Calculated properties

* YAgSnS<sub>4</sub> [Imma]: DFT-r2SCAN a-axis hole mass m<sub>h</sub>,a 0.35 m_0, hole effective mass along the c axis 1.2 m_0, effective mass of holes in the b direction 3.9 m_0
* Cs<sub>3</sub>TcF<sub>7</sub> [P4/mbm]: DFT-r2SCAN hole effective mass along the c axis 37 m_0
* Tl<sub>2</sub>NiCl<sub>5</sub> [P4/mmm]: r2SCAN+U+rVV10 effective hole mass parallel to the ab plane 1.1 m_0, hole effective mass along the c axis 4.5 m_0
* C5H9N3O2 [P21/c]: r2SCAN+rVV10 a-axis hole mass m<sub>h</sub>,a 22 m_0
* C<sub>24</sub>H<sub>26</sub>Br<sub>2</sub>Si<sub>2</sub> [P-1]: r2SCAN+rVV10 effective hole mass along a direction 10° from the a axis 1.9 m_0, effective hole mass along a direction 5 degrees from the crystallographic b axis 11 m_0, out-of-plane hole effective mass (⊥ ab) 39 m_0
* Li<sub>2</sub>PbF<sub>6</sub> [P-31m]: DFT-r2SCAN effective hole mass parallel to the ab plane 13 m_0, hole effective mass along the c axis 4.8 m_0
* Si3CCl8 [P-1]: r2SCAN+rVV10 effective mass of holes in a direction inclined at 5° to [111] 5.2 m_0, effective hole mass along a direction 19° from the a axis 9.0 m_0, effective mass of holes in a direction inclined at 11° to [01−1] 42 m_0
* K2Cd2Te2S [C2/m]: r2SCAN+rVV10 effective mass of holes in the b direction 0.32 m_0, effective mass of holes in a direction inclined at 17° to [10−1] 2.7 m_0, effective mass of holes in a direction inclined at 18° to [101] 4.8 m_0
* K<sub>2</sub>TlInI<sub>4</sub> [P2/m]: r2SCAN+rVV10 effective hole mass along a direction tilted 12° from the normal to the a–b plane 1.2 m_0, effective mass of holes in the b direction 4.2 m_0, effective hole mass along a direction 12° from the a axis 4.5 m_0
* KLiCdS<sub>2</sub> [C2/m]: r2SCAN+rVV10 effective hole mass along a direction 5° from the a axis 0.69 m_0, effective mass of holes in the b direction 1.7 m_0, effective hole mass along a direction tilted 5° from the normal to the a–b plane 5.3 m_0
* Ca4PBr5 [C2/m]: r2SCAN+rVV10 effective mass of holes in the b direction 0.40 m_0, hole effective mass at 3° from the c axis 5.8 m_0, effective mass of holes at 3° to the bc-plane normal 31 m_0
* Cs<sub>3</sub>La<sub>2</sub>NpSe<sub>6</sub> [C2/m]: r2SCAN+rVV10 effective mass of holes in the b direction 5.8 m_0, effective hole mass along a direction 8° from the a axis 13 m_0
* KYI4 [C2/m]: r2SCAN+rVV10 effective mass of holes in the b direction 0.61 m_0, effective hole mass along a direction tilted 27° from the normal to the a–b plane 1.8 m_0, effective mass of holes in the [10−1] direction 16 m_0
* C12H12BN8O4PbRe [P-1]: r2SCAN+rVV10 effective hole mass along a direction 2° from the a axis 2.5 m_0, hole effective mass m<sub>h</sub>* at 13° from the b* axis 15 m_0
* NaBa<sub>2</sub>Al<sub>2</sub>H<sub>11</sub> [I4/mmm]: DFT-r2SCAN effective hole mass parallel to the ab plane 0.80 m_0, hole effective mass along the c axis 1.8 m_0
* CsRb<sub>2</sub>Tl<sub>3</sub>Br<sub>6</sub> [C2/m]: r2SCAN+rVV10 hole effective mass along the c axis 1.5 m_0, effective mass of holes in the b direction 1.7 m_0
* RbInP<sub>2</sub>S<sub>7</sub> [C2]: r2SCAN+rVV10 effective mass of holes in the b direction 0.92 m_0, effective mass of holes at 12° to the bc-plane normal 1.9 m_0, hole effective mass at 12° from the c axis 8.4 m_0
* Li<sub>7</sub>P<sub>3</sub>S<sub>11</sub> [P-1]: DFT-r2SCAN effective hole mass along a direction 22° from the a axis 3.6 m_0, effective mass of holes in a direction inclined at 7° to [110] 7.5 m_0, effective hole mass along a direction tilted 6° from the normal to the a–b plane 20 m_0
* SrPb2P2 [R-3m]: r2SCAN+rVV10 effective hole mass parallel to the ab plane 0.35 m_0, hole effective mass along the c axis 0.21 m_0
* RbOH [P2<sub>1</sub>/m]: DFT-r2SCAN effective mass of holes in the b direction 1.3 m_0, effective hole mass along a direction 4° from the a axis 3.4 m_0, effective hole mass along a direction tilted 4° from the normal to the a–b plane 18 m_0
* Li<sub>4</sub>PmHo<sub>3</sub>Se<sub>8</sub> [R-3m]: DFT-r2SCAN effective hole mass parallel to the ab plane 1.9 m_0, hole effective mass along the c axis 0.35 m_0
* K<sub>3</sub>ReH<sub>8</sub> [I-42m]: DFT-r2SCAN effective hole mass parallel to the ab plane 7.0 m_0, hole effective mass along the c axis 39 m_0
* Cs<sub>2</sub>LaPuSe<sub>4</sub> [P2/m]: r2SCAN+rVV10 effective mass of holes in the b direction 0.81 m_0, effective hole mass along a direction 3° from the a axis 3.1 m_0, effective hole mass along a direction tilted 3° from the normal to the a–b plane 10 m_0
* C<sub>7</sub>H<sub>10</sub>N<sub>6</sub>O<sub>8</sub> [C2/c]: r2SCAN+rVV10 effective mass of holes in a direction inclined at 21° to [101] 3.3 m_0, effective mass of holes in the b direction 9.7 m_0, hole effective mass at 23° from the c axis 47 m_0
* BaGdFe<sub>2</sub>O<sub>5</sub> [Pmma]: r2SCAN+U a-axis hole mass m<sub>h</sub>,a 3.6 m_0
* CsTl<sub>2</sub>YF<sub>6</sub> [R-3]: DFT-r2SCAN effective hole mass parallel to the ab plane 3.8 m_0, hole effective mass along the c axis 47 m_0
* C<sub>10</sub>H<sub>16</sub>N<sub>8</sub>O<sub>3</sub> [I4<sub>1</sub>]: r2SCAN+rVV10 effective hole mass parallel to the ab plane 11 m_0, hole effective mass along the c axis 15 m_0
* TlGdTe<sub>2</sub> [R-3m]: r2SCAN+rVV10 effective hole mass parallel to the ab plane 0.32 m_0, hole effective mass along the c axis 0.20 m_0
* ZnMnRuO<sub>6</sub> [P4<sub>2</sub>nm]: r2SCAN+U effective hole mass parallel to the ab plane 3.8 m_0, hole effective mass along the c axis 4.1 m_0
* ZrGeTeSe<sub>3</sub> [Cmc2<sub>1</sub>]: r2SCAN+rVV10 hole effective mass along the c axis 0.31 m_0, effective mass of holes in the b direction 0.59 m_0, a-axis hole mass m<sub>h</sub>,a 1.1 m_0
* NaSr2BiO [P4/mmm]: r2SCAN+rVV10 effective hole mass parallel to the ab plane 0.65 m_0, hole effective mass along the c axis 0.066 m_0
* SrMgCl4 [I41/a]: r2SCAN+rVV10 effective hole mass parallel to the ab plane 3.0 m_0, hole effective mass along the c axis 41 m_0